DFT results

formula, symmetry, case, functional, result
Se3TaTeW, P3m1, -, OFR2, density of states within about 0.2 eV of the Fermi level 0.520 states/eV per atom
ordered HgSe0.5Te0.5, Pmmn, -, BLYP, density of states within about 0.2 eV of the Fermi level 0.535 states/eV per atom
Ti-Zr-Co compound Ti2ZrCo3, P4/mmm, -, r²SCAN, density of states within about 0.2 eV of the Fermi level 0.786 states/eV per atom; shear modulus (Hill average) 57.74 GPa; Young's modulus (Hill average) 156.4 GPa; elastic constant C11 246.9 GPa; elastic constant C12 176.9 GPa; elastic constant C13 110.0 GPa
CGe4Si4Sn, I-4m2, shear strain of +2.25% between the [110] and [001] directions, r²SCAN, density of states within about 0.2 eV of the Fermi level 0.132 states/eV per atom; energy relative to the unstrained cell 2.137 meV/atom; shear stress 1.518 GPa